Simulation summary

Task: estimate the r2SCAN, harmonic result for PaCF (R-3m, No. 166).
Answer: ratio of the frequencies just above and just below the lowest phonon gap in r2SCAN (1 for a gapless spectrum) 1.08, r2SCAN zero-point vibrational energy 56.2 meV atom⁻¹ and phonon entropy at 298 K calculated with r2SCAN 69.9 J/(mol K)

Task: estimate the r2SCAN, harmonic result for Ca7YPd8 (Pm-3m, No. 221).
Answer: ratio of the frequencies just above and just below the lowest phonon gap in r2SCAN (1 for a gapless spectrum) 1.11, r2SCAN zero-point vibrational energy 22.1 meV atom⁻¹ and phonon entropy at 298 K calculated with r2SCAN 682 J/(mol K)